Simulation summary

We ran DFT-r2SCAN on BiO3Sr in C2/c and found that its static k value is 26.5.

When C4H9NaO7 in P-1 is calculated with r2SCAN and r2SCAN+rVV10, the static k value is 4.1.